First-principles data

compound	space group	theory	remark	result
tetragonal SrCaV2O6	P4/mmm	PBE	-	cell volume 112.8 Å³; number of formula units Z 1
delafossite EuCuO2	-	PBE	-	cell volume (hexagonal axes, Z = 3) 202.3 Å³; volume per atom 16.86 Å³
monoclinic Y3LuS4Te2	C2	PET-OMat-S (machine-learned potential)	-	cell volume (20 atoms) 599.0 Å³
YAuGe	P63mc	PBE	-	cell volume 127.4 Å³; number of atoms in the cell 6; volume per atom 21.23 Å³
tetragonal MgLa6Al	P4/mmm	PET-OMAD-S (machine-learned potential)	-	cell volume (Z = 1) 243.8 Å³
tetragonal Mn3Co4Pt	P-4m2	PBEsol	doubtful	cell volume 90.45 Å³; number of atoms in the cell 8
orthorhombic CsNa2H3	Immm	r2SCAN+D3(BJ)	-	cell volume 228.8 Å³; number of atoms in the cell 12
rhombohedral H6SeSBr2	R3m	HSE06+D3	-	cell volume (hexagonal axes) 494.6 Å³; number of formula units Z 3; volume per atom 16.49 Å³